| compound | space group | method | result |
|---|---|---|---|
| Ni3O4 | Cmmm | r2SCAN+U | volume of the unit cell 138.7 Å³; number of atoms in the cell 14 |
| trigonal Co2 Sb2 Zr1 | P$\bar{3}$m1, No. 164 | AM05 | volume of the unit cell (Z = 1) 88.75 Å³ |
| zinc-blende GaAs | F-43m | GFN1-xTB (tight binding) | volume of the unit cell 192.8 Å³; number of atoms in the cell 8 |
| LiPd2Zn | Fm-3m | DFT-LDA | volume of the unit cell (Z = 4) 202.5 Å³; volume per atom 12.66 Å³ |
| cubic Be1 Cs1 F2 O3 P1 | P2$_1$3, No. 198 | DFT (r2SCAN) | volume of the unit cell (Z = 4) 500.2 Å³; volume per atom 15.63 Å³ |
| monoclinic Br1 Cl3 S2 Sr4 | Cm, No. 8 | DFT (PBEsol) | volume of the unit cell 601.6 Å³; number of atoms in the cell 20 |
| monoclinic Ba2 O3 Zn1 | C2/c, No. 15 | DFT (PBEsol) | volume of the unit cell (48 atoms) 814.9 Å³ |
| rhombohedral Ir1 Sr2 Zn1 | R3m, No. 160 | MACE-MPA-0 (machine-learned potential) | volume of the unit cell (hexagonal axes, Z = 3) 394.4 Å³; volume per atom 32.87 Å³ |
| monoclinic Bi2 Br3 La1 O6 Sn3 | Cm, No. 8 | DFT (PBEsol) | volume of the unit cell 574.9 Å³; number of atoms in the cell 30; volume per atom 19.16 Å³ |
| monoclinic copper difluoride | P2$_1$/c, No. 14 | DFT (r2SCAN) | volume of the unit cell (12 atoms) 134.9 Å³; volume per atom 11.24 Å³ |
| orthorhombic Mo1 Pt15 Se16 | Fmm2, No. 42 | DFT (r2SCAN) | volume of the unit cell (128 atoms) 2792 Å³ |
| Ti2Cd | I4/mmm | DFT (PBEsol) | volume of the unit cell 105.5 Å³; number of formula units Z 2 |
| orthorhombic Ag1 Au2 Cu5 | Cmmm, No. 65 | DFT (PBEsol) | volume of the unit cell (16 atoms) 215.7 Å³; volume per atom 13.48 Å³ |
| tetragonal Al2 As1 Ga1 P2 | I4mm, No. 107 | revTPSS | volume of the unit cell (Z = 2) 202.8 Å³ |
| rhombohedral Ge1 Sc2 Te4 | R$\bar{3}$m, No. 166 | r2SCAN+rVV10 | volume of the unit cell (hexagonal axes) 611.1 Å³; number of formula units Z 3; volume per atom 29.10 Å³ |
| cubic Ac2 Mn1 Ni1 O6 | Fm$\bar{3}$m, No. 225 | r2SCAN+U | volume of the unit cell (Z = 4) 484.4 Å³ |
| Au4NiIn2Sn | Pmm2 | DFT (PBEsol) | volume of the unit cell 152.2 Å³; number of atoms in the cell 8 |
| hexagonal O6 Rb1 Sc1 Se2 | P6$_3$mc, No. 186 | B3LYP | volume of the unit cell 357.4 Å³; number of atoms in the cell 20 |
| rock-salt silver monobromide | - | DFT (r2SCAN) | volume of the unit cell (Z = 4) 193.4 Å³ |
| trigonal Bi1 Cd1 Cl6 In1 | P312, No. 149 | hybrid DFT (HSE06) | volume of the unit cell 297.8 Å³; number of atoms in the cell 9 |
| HfZrMoRh | P4mm | DFT (r2SCAN) | volume of the unit cell (4 atoms) 71.35 Å³ |
| Sr3HfTi2O9 | P4/mmm | DFT (r2SCAN) | volume of the unit cell (Z = 1) 189.7 Å³ |
| monoclinic Ni3 Pt1 | C2/m, No. 12 | EAM (force field) | volume of the unit cell (Z = 4) 183.4 Å³; volume per atom 11.46 Å³ |
| cubic Mo2 Ru1 | Fd$\bar{3}$m, No. 227 | DFT (PBEsol) | volume of the unit cell (24 atoms) 364.7 Å³ |
| tetragonal Al2 Ni1 Rh1 | P4/mmm, No. 123 | DFT (r2SCAN) | volume of the unit cell (4 atoms) 50.08 Å³ |
| oP10-iron tetraboride | - | r2SCAN+rVV10 | volume of the unit cell (10 atoms) 70.80 Å³ |
| hexagonal boron monophosphide | P6$_3$/mmc, No. 194 | r2SCAN+rVV10 | volume of the unit cell 70.03 Å³; number of atoms in the cell 4 |
| tetragonal dimolybdenum boride | I4/mcm, No. 140 | DFT (r2SCAN) | volume of the unit cell (Z = 4) 145.8 Å³ |
| monoclinic Co1 I6 Th1 | C2, No. 5 | r2SCAN+U+rVV10 | volume of the unit cell (16 atoms) 643.8 Å³ |
| Ti2Ni2AlP | R3m | DFT-LDA | volume of the unit cell (hexagonal axes, 18 atoms) 248.7 Å³; volume per atom 13.81 Å³ |
| black orthorhombic caesium lead triiodide | - | hybrid DFT (HSE06) | volume of the unit cell (20 atoms) 950.3 Å³; volume per atom 47.52 Å³ |
| rhombohedral Au2 Ba6 Ir1 Pt1 | R3, No. 146 | DFT (r2SCAN) | volume of the unit cell (hexagonal axes) 1220 Å³; number of atoms in the cell 30; volume per atom 40.66 Å³ |